DFT (r2SCAN) predicts that TiNb3Fe8 in R3m has a unit cell volume (hexagonal axes) of 487.8 Å³, a number of formula units Z of 3 and a volume per atom of 13.55 Å³.